| compound | symmetry | case | method | remark | result |
|---|---|---|---|---|---|
| Ag2CdSiS4 | I-42m | - | r²SCAN, averaged at 300 K, over all directions | - | average hole effective mass 1.17 m_0 |
| Bi$_2$Ge$_3$O$_9$ | P6$_3$/m | - | r²SCAN | - | ρ 6.16 g cm⁻³; formation energy with respect to competing phases 21 meV per atom; atomization energy per atom 4.63 eV atom⁻¹ |
| Hg$_2$CdO$_2$(SO$_4$) | P$\bar{1}$ | - | r²SCAN | - | modulus of rigidity 17.4 GPa; modulus of elasticity 47.9 GPa; Poisson's coefficient ν 0.38; ρ 7.21 g cm⁻³; B 56.1 GPa; universal anisotropy factor A$_U$ 3.3 |
| Tm6UO12 | R-3 | U on Tm's site | r²SCAN with HSE06 band edges | further charges may be stable | zero-phonon transition energy for electron capture by the q = +3 defect 2.08 eV; Franck–Condon relaxation energy on electron trapping by the +3 charge state 0.68 eV; avg. phonon energy (e⁻ capture at q = +3) 62 meV; lower-bound estimate of the Huang–Rhys parameter S for electron trapping in charge state +3 11.0; configuration-coordinate crossing-point barrier for electron capture by the +3 charge state 0.73 eV; luminescence peak if a centre of charge +3 captures an electron radiatively 1.40 eV |
| Li3BN2 | P42/mnm | holes | r²SCAN + spin-orbit coupling | - | peak thermoelectric power factor per relaxation time at room temperature 23 ×10¹⁰ W/(m K² s); peak thermoelectric power factor per relaxation time at 600 K 42 ×10¹⁰ W/(m K² s); peak thermoelectric power factor per relaxation time at 900 K 59 ×10¹⁰ W/(m K² s) |
| La$_3$Zn$_3$Si | Imm2 | - | r²SCAN | - | plasma frequency 2.13 eV; root-mean-square Fermi velocity 2.52 ×10⁵ m/s; figure of merit ρ$_{0λ}$ 30.0 ×10⁻¹⁶ Ω m²; minimum unscreened plasma frequency 0.87 eV; maximum plasma frequency 2.71 eV; figure of merit ρλ along the optimal transport axis 18.7 ×10⁻¹⁶ Ω m² |
| C$_5$H$_{12}$N$_8$O$_8$ | I$\bar{4}$ | - | r²SCAN+rVV10 | - | ab-plane hole mass 4.4 m_0 |
| orthorhombic bismuth trisulfide | - | Cl-for-S substitution, 4c position, (x, y, z) = (0.21, 0.25, 0.31), growth chemical potentials minimizing the defect's E$_{form}$ | r²SCAN+rVV10 with HSE06 band edges | further charges may be stable | defect formation enthalpy with the Fermi energy at midgap -0.37 eV |
| Na$_2$EuF$_6$ | Amm2 | - | r²SCAN | - | average atomic basin volume of sodium from Bader analysis 8.1 Å^3; average atomic basin volume of europium from Bader analysis 12.8 Å^3; average atomic basin volume of fluorine from Bader analysis 13.4 Å^3 |
| Li$_4$SrP$_2$ | R$\bar{3}$m | vanadium-for-Li substitution, 6c position, (x, y, z) = (0, 0, 0.14), growth chemical potentials minimizing the defect's E$_{form}$ | r²SCAN with HSE06 band edges | - | defect formation enthalpy with the Fermi energy at midgap 1.10 eV |
| C12H12BrIO2 | #2 | - | r²SCAN+rVV10 | - | electron density-of-states effective mass 9.4 m_0; conduction band effective density of states N$_c$ at room temperature 7.3e+20 per cm³; E$_{CB2}$ − E$_{CB1}$ 0.00 eV; effective hole mass 9.3 m_0; hole density-of-states effective mass 9.9 m_0; effective density of states for holes at room temperature 7.8e+20 per cm³ |
| SrMg$_3$Cu | Pm$\bar{3}$m | - | r²SCAN | - | free-carrier plasma energy without interband screening 4.49 eV; lowest plasmon energy 9.99 eV; localized surface plasmon resonance quality factor −ε$_1$/ε$_2$ at 633 nm 0.19; α$_s$ (opaque sample) 40 %; luminous transmittance of a 10 nm thick film 23 %; average interband dielectric loss factor ε″ over the 800–2500 nm band 18 |